Crystal & Space group & Theory & Remark & Result \\
\hline
AsCdHgI3Zn & Pm, No. 6 & r²SCAN & - & cell volume V 256.0 Å³; number of atoms in the cell 7 \\
Ca2TiRh4As3 & P-4m2 & r²SCAN & - & cell volume V (10 atoms) 176.7 Å³ \\
O4SiSn & P63, No. 173 & GGA-PBE & - & cell volume V 237.8 Å³; number of formula units Z 2; volume per atom 19.82 Å³ \\
Zr2WN & P63/mmc & r²SCAN & - & cell volume V 127.9 Å³; number of atoms in the cell 8 \\
Zr5NbC6 & C2/m & r²SCAN & - & cell volume V 305.3 Å³; number of atoms in the cell 24; volume per atom 12.72 Å³ \\
Bi3Co2MnS6 & C2/m, No. 12 & PET-OMat-S (machine-learned potential) & - & cell volume V (Z = 2) 492.5 Å³ \\
As3Ga5PSb & Cm, No. 8 & PET-OMAD-S+D3(BJ) (machine-learned potential) & - & cell volume V 448.8 Å³; number of formula units Z 2; volume per atom 22.44 Å³ \\
rutile-type nickel difluoride & - & MACE-MPA-0 (machine-learned potential) & - & cell volume V 68.01 Å³; number of atoms in the cell 6; volume per atom 11.34 Å³ \\
Sr7Ca4W2Re2O24 & I41/a & r²SCAN & - & cell volume V (156 atoms) 2145 Å³; volume per atom 13.75 Å³ \\
CCr2NW4 & P-3m1, No. 164 & GGA-PBE & doubtful & cell volume V (8 atoms) 101.7 Å³ \\
AgAlAu4Mg2 & R-3m, No. 166 & EAM (force field) & - & cell volume V (hexagonal axes, Z = 3) 436.3 Å³; volume per atom 18.18 Å³ \\
AuC2Cs & P4/mmm, No. 123 & r²SCAN & - & cell volume V 119.0 Å³; number of formula units Z 1 \\
Al3Ga4N4P3 & Imm2, No. 44 & r²SCAN+rVV10 & - & cell volume V 406.8 Å³; number of formula units Z 2 \\
BInP2 & P-3m1, No. 164 & r²SCAN & - & cell volume V (8 atoms) 138.0 Å³ \\
BiBr6KMg & P312, No. 149 & PET-OMat-S (machine-learned potential) & - & cell volume V 334.9 Å³; number of formula units Z 1; volume per atom 37.21 Å³ \\
Ag2BiCuSe4 & I-4, No. 82 & r²SCAN+rVV10 & - & cell volume V (16 atoms) 417.8 Å³; volume per atom 26.11 Å³ \\
CoPtGeSi & Pm & GGA-PBE & - & cell volume V (Z = 2) 113.6 Å³; volume per atom 14.20 Å³ \\
KLaO6Ru2 & P4/mmm, No. 123 & SevenNet-l3i5 (machine-learned potential) & - & cell volume V (Z = 1) 126.6 Å³ \\
ScGaN2 & P4/mmm & r²SCAN & - & cell volume V 42.38 Å³; number of formula units Z 1 \\
CdMgTe2 & P4/mmm, No. 123 & PET-OMat-S (machine-learned potential) & - & cell volume V 111.7 Å³; number of formula units Z 1; volume per atom 27.91 Å³ \\
NiRu3Y2 & R-3m, No. 166 & GGA-PBEsol & - & cell volume V (hexagonal axes, 18 atoms) 298.5 Å³ \\
MoAl5 & P6322 & EAM (force field) & - & cell volume V 204.5 Å³; number of formula units Z 2 \\
L12 Co3Ti & Pm-3m, No. 221 & EAM (force field) & - & cell volume V 50.50 Å³; number of formula units Z 1; volume per atom 12.62 Å³ \\
GeO8Si3 & P321, No. 150 & GGA-PBEsol & - & cell volume V 391.9 Å³; number of formula units Z 2; volume per atom 16.33 Å³ \\
dithallium telluride (Tl2Te) & P63/mmc, No. 194 & r²SCAN+rVV10 & - & cell volume V (6 atoms) 212.3 Å³ \\
wurtzite copper(I) hydride & - & r²SCAN & - & cell volume V 31.48 Å³; number of atoms in the cell 4; volume per atom 7.870 Å³ \\
In2MoO6 & I-42m & GGA-PBEsol & - & cell volume V (Z = 2) 231.8 Å³ \\
AsGeRh2 & Pmc21, No. 26 & r²SCAN & - & cell volume V (Z = 2) 122.7 Å³ \\
GeSiS3 & P21/c & r²SCAN+rVV10 & - & cell volume V 463.8 Å³; number of atoms in the cell 20 \\
high-temperature Ir2LaSi2 & - & r²SCAN & - & cell volume V 176.0 Å³; number of atoms in the cell 10; volume per atom 17.60 Å³ \\
S2Se3Te2Zn7 & R3m, No. 160 & Stillinger-Weber (force field) & - & cell volume V (hexagonal axes, Z = 3) 998.0 Å³; volume per atom 23.76 Å³ \\
C6H12N2O4Pd & P-1 & r²SCAN+rVV10 & - & cell volume V 414.0 Å³; number of atoms in the cell 50; volume per atom 8.280 Å³ \\